First-principles data

Compound; Symmetry; Theory; Result
In2TaNbO8; P2; r2SCAN meta-GGA; "unit cell volume 145.1 Å³; number of formula units Z 1; volume per atom 12.09 Å³"
HfFeSe; F-43m; PET-OMAD-S (machine-learned potential); "unit cell volume 190.3 Å³; number of atoms in the cell 12"